Computed values

Within PBEsol, tetragonal WSi2C3 in No. 119 is found to have a lowest zone-center optical phonon frequency (negative if imaginary) of 145.6 cm^-1. K3InAs2 in Ibam was studied in r2SCAN+rVV10, where its shear modulus G equals 10 GPa and its E equals 25 GPa. GeSiH in P-3m1 was studied in r2SCAN+rVV10, where its formation energy per atom equals 0.04 eV atom⁻¹. tetragonal CaLiN in No. 129 was studied in HSE06, where its computed bandgap equals 2.44 eV. Within LAK, Si2CSn in Fmm2 (+2% uniaxial strain along [001]) is found to have an elastic strain energy of 3.676 meV/atom and a uniaxial stress σ (positive in tension) of 3.218 GPa. trigonal ZnMgSe2 in No. 156 was studied in LDA, where its mh* (harmonic average over directions) equals 0.328 m_0. cubic ruthenium ditelluride was studied in r2SCAN+rVV10, where its bulk modulus equals 126 GPa. Within r2SCAN+rVV10, monoclinic Au2NaK3As2 in No. 12 is found to have a cell volume per atom of 28.2 Å³/atom. Within r2SCAN+rVV10, rhombohedral Cs2SnO6H6 in No. 148 is found to have a formation energy per atom of -1.47 eV atom⁻¹. Within r2SCAN+rVV10, SrPbI4 in Pmc21 is found to have a cell volume per atom of 41.2 Å³/atom. Within r²SCAN, HfIrH3 in Cmcm is found to have a crystallographic density Dx of 14.19 g cm⁻³, a ΔE vs. competing phases of -3 meV/atom, an E_coh per atom of 4.54 eV atom⁻¹ and a density of states at the Fermi level of 0.38 per eV per atom. orthorhombic CuSiAsS in No. 29 was studied in r²SCAN, where its cell volume per atom equals 19.0 Å³/atom. tetragonal MgNaAs in No. 129 was studied in r2SCANh, where its computed minimum direct energy gap equals 2.13 eV, its crystallographic density Dx equals 2.96 g cm⁻³ and its ΔE vs. competing phases equals -97 meV/atom. Within the Bethe-Salpeter equation (on r2SCAN's bands), beta-cadmium(II) hydroxide is found to have a BSE-calculated electron–hole binding energy of the lowest-lying spin-singlet exciton of 0.481 eV and a singlet–triplet energy gap ΔEST of 53.3 meV. Within r²SCAN, trigonal Re2Bi2Cs2O11 in No. 143 is found to have a cell volume per atom of 22.4 Å³/atom. hexagonal TiHf3B8 in No. 191 was studied in PET-OMAD-S (machine-learned potential), where its C44 equals 224.2 GPa, its Γ-point frequency of the computational cell's topmost phonon branch equals 826.9 cm^-1, its energy of mixing ΔE_mix (reference states: TiB2 and HfB2, both in space group P6/mmm) equals 15.24 meV/atom, its ν_VRH equals 0.144, its polycrystalline longitudinal sound velocity equals 7.226 km s⁻¹ and its transverse acoustic velocity vT in polycrystalline form equals 4.659 km s⁻¹. Within r2SCAN+rVV10, tetragonal HgSiSe3 in No. 136 is found to have a cell volume per atom of 27.9 Å³/atom. Within r²SCAN, cubic PdRhY2 in No. 225 is found to have a formation energy per atom of -0.88 eV atom⁻¹. HoMnC2 in Amm2 was studied in r²SCAN (remark: 4f moments left out), where its maximum atomic magnetic moment μ_max equals 2.48 μB, its saturation magnetization equals 0.58 T, its absolute DOS spin polarization at EF equals 25 % and its energy gain of the FM state over the most stable alternative spin configuration equals 21 meV per magnetic atom. Within r²SCAN, B2 ruthenium monoaluminide (remark: without LO-TO splitting) is found to have a highest Γ-point phonon frequency of 323 cm^-1. cubic WSeBr in No. 216 was studied in HSE06+D3, where its cell volume per atom equals 20.8 Å³/atom. β-sodium azide (+1% strain applied along the [0001] axis) was studied in PBEsol, where its computed min. direct gap equals 4.366 eV. Within MS2, SnCoO2 in Pmmm is found to have a largest local magnetic moment (spin contribution) of 2.231 μB. trigonal Ba2AsCl in No. 156 was studied in r2SCAN+rVV10, where its net magnetic moment μ equals 0.00 μB per atom.